Sc3V3CH in Cm by r2SCAN meta-GGA -> unit cell volume 969.6 Å³, number of atoms in the cell 64
AgLaOS in P4/nmm by DFT (PBE) -> volume of the conventional unit cell 152.2 Å³, number of atoms in the cell 8
Li2TiGeO5 in P4/nmm by BLYP -> unit cell volume 205.9 Å³, number of formula units Z 2, volume per atom 11.44 Å³
NaMgCl3 in R-3 by r2SCAN meta-GGA -> volume of the conventional unit cell (hexagonal axes, Z = 6) 682.8 Å³, volume per atom 22.76 Å³
inverse spinel Fe3O4 by r2SCAN meta-GGA -> unit cell volume 583.0 Å³, number of atoms in the cell 56, volume per atom 10.41 Å³
HfZr in Pm-3m by PET-OMat-S (machine-learned potential) -> cell volume 44.96 Å³, number of formula units Z 1
NiAl2 in P21/m by rVV10 -> conventional cell volume 82.34 Å³, number of formula units Z 2, volume per atom 13.72 Å³
InPS3 in Immm by PET-OMat-S (machine-learned potential) -> unit cell volume (20 atoms) 535.8 Å³
C54 TiSi2 by DFT (PBEsol) -> unit-cell volume 330.9 Å³, number of atoms in the cell 24
Ti2TaAl3 in Cmmm by PET-MAD-S 1.6 (machine-learned potential) -> unit cell volume (Z = 2) 194.7 Å³, volume per atom 16.23 Å³
L10 VIr in P4/mmm by HSE06 hybrid DFT -> cell volume 26.89 Å³, number of atoms in the cell 2, volume per atom 13.45 Å³
CdSnO2 in P4/mmm by PET-OMat-S (machine-learned potential) -> cell volume V 60.55 Å³, number of atoms in the cell 4
Ti3Ga in I4/mmm by HISS -> unit-cell volume (Z = 2) 128.8 Å³
SnSiO4 in I41/a by DFT (PBEsol) -> unit-cell volume (24 atoms) 234.4 Å³
orthorhombic Sc2W3O12 by r2SCAN meta-GGA -> unit-cell volume 1250 Å³, number of atoms in the cell 68, volume per atom 18.38 Å³
MgZnO2 in R-3m by PET-OMAD-S (machine-learned potential) -> unit cell volume (hexagonal axes) 114.5 Å³, number of formula units Z 3, volume per atom 9.538 Å³